With r2SCAN meta-GGA, we obtain for intermetallic La<sub>4</sub>Al in I4/m, #87 an imaginary part of the dielectric constant due to interband transitions at 0.5 eV of 89, an imaginary part of the dielectric constant due to interband transitions at 0.75 eV of 72, an imaginary part of the dielectric constant due to interband transitions at 1 eV of 59, an imaginary part of the dielectric constant due to interband transitions at 1.25 eV of 49, an imaginary part of the dielectric constant due to interband transitions at 1.5 eV of 40 and an imaginary part of the dielectric constant due to interband transitions at 2 eV of 25.
With r2SCAN with HSE06 band edges, we obtain for a N<sub>O</sub> center in ordered Hf<sub>0.5</sub>Ti<sub>0.5</sub>O<sub>2</sub> in P2/c, #13 (4g (0.25, 0.44, 0.99), in the defect's most favourable growth limit) (remark: further charges may be stable) a ΔE<sub>f</sub>(q = +3) with the Fermi energy at the VBM of -3.09 eV, a ΔE<sub>f</sub>(q = 0) with the Fermi energy at the VBM of 2.73 eV and a ΔE<sub>f</sub>(q = -1) with the Fermi energy at the VBM of 4.30 eV.
Calculations on n-type conduction in Ba<sub>2</sub>S<sub>3</sub> (barium sulfide) in I4<sub>1</sub>md, #109 with HSE06+SOC yield a S (600 K, doping 1e+18 cm⁻³) of -737 uV/K, a S (600 K, doping 1e+19 cm⁻³) of -539 uV/K, a S (600 K, doping 1e+20 cm⁻³) of -340 uV/K and a S (600 K, doping 1e+21 cm⁻³) of -141 uV/K.
Calculations on n-type conduction in SrPdF<sub>6</sub> (strontium palladium fluoride) in R-3, #148 with r2SCAN+SOC (remark: The electrons are so heavy that they may hop rather than move in bands, which the calculation assumes) yield a S (600 K, doping 1e+18 cm⁻³) of -842 uV/K, a S (600 K, doping 1e+19 cm⁻³) of -643 uV/K, a S (600 K, doping 1e+20 cm⁻³) of -445 uV/K and a S (600 K, doping 1e+21 cm⁻³) of -246 uV/K.
With PET-OMat-S (machine-learned potential), we obtain for CuHg<sub>2</sub>GaTe<sub>2</sub>S<sub>2</sub> in C2, #5 an average volume per atom of 27.3 Å³ per atom.
Calculations on Zr3Zn2Al4 in C2/m with r2SCAN meta-GGA yield a second-order elastic constant C<sub>46</sub> of 7.7 GPa.
With r2SCAN+rVV10, we obtain for Ba2SrAs4 in Fdd2 a zz component of the Ba electric-field-gradient tensor in its principal axis system of -3.88 ×10²¹ V/m², an electric field gradient asymmetry η at the barium nucleus of 0.91, an absolute value of eQV_zz/h at the barium nucleus of 22.1 MHz, a highest zero-field quadrupole resonance frequency of the Ba nuclei of 12.5 MHz, a zz component of the Sr electric-field-gradient tensor in its principal axis system of 5.75 ×10²¹ V/m² and an electric field gradient asymmetry η at the strontium nucleus of 0.52.
With r2SCAN meta-GGA, we obtain for intermetallic MoPt<sub>6</sub>Au in P4/mmm, #123 a mean Bader atomic volume of molybdenum of 11.9 Å³, a mean Bader atomic volume of platinum of 16.0 Å³ and a mean Bader atomic volume of gold of 16.1 Å³.
Calculations on AgMg(SO<sub>4</sub>)<sub>2</sub> in P2<sub>1</sub>/c, #14 with HSE06 hybrid DFT yield a calculated direct band gap of 2.25 eV.
With DFT (PBEsol), we obtain for Mg<sub>3</sub>ZnSe<sub>2</sub>Te<sub>2</sub> in Amm2, #38 a lowest zone-center optical phonon frequency (negative if imaginary) of 38.06 cm-1, an ε<sub>∞</sub> (isotropic average) of 5.966 and a long-wavelength index of refraction (isotropic average) of 2.443.
Calculations on Cs<sub>4</sub>NpO<sub>5</sub> (cesium neptunium oxide) in I4/m, #87 with r2SCAN+rVV10 yield an energy above the convex hull of 0.0 meV atom⁻¹, an atomization energy per atom of 4.60 eV per atom, a calculated density of 5.76 g/cc and an energy of formation including the spin-orbit interaction of -2.400 eV per atom.
With r2SCAN meta-GGA, we obtain for Sr<sub>2</sub>PdAuP<sub>2</sub> (strontium palladium gold phosphide) in P-6m2, #187 a bulk modulus of 76 GPa.
With r2SCAN meta-GGA, we obtain for Ca<sub>2</sub>Rh<sub>5</sub>InSi<sub>2</sub> (calcium rhodium indium silicide) in P4/mbm, #127 a Ca 3d partial density of states at the Fermi level per eV per Ca atom of 0.14, a Rh 4d partial density of states at the Fermi level per eV per Rh atom of 0.40, an In 5s partial density of states at the Fermi level per eV per In atom of 0.025, an In 5p partial density of states at the Fermi level per eV per In atom of 0.37 and a Si 3p partial density of states at the Fermi level per eV per Si atom of 0.18.
With r2SCAN meta-GGA, we obtain for the Mössbauer hyperfine parameters of 193Ir in intermetallic Y<sub>2</sub>IrPdAl<sub>4</sub> in Amm2, #38 an iridium isomer shift referenced to metallic iridium of 0.99 mm/s.
With the study of doping limits (r2SCAN+rVV10, against HSE06's band edges), we obtain for Mg<sub>2</sub>Zn<sub>2</sub>Te<sub>3</sub>Se in C2, #5 an upper limit of the Fermi level under n-type doping, measured down from the CBM of 0.255 eV and a p-type pinning level E<sub>pin</sub> − E<sub>VBM</sub> of 0.02 eV.
With r2SCAN meta-GGA, we obtain for Ba2LaPuO6 in P21/c an energy above the convex hull of 0.0 meV atom⁻¹, an atomization energy per atom of 6.13 eV per atom, a calculated density of 7.19 g/cc and an energy of formation including the spin-orbit interaction of -3.338 eV per atom.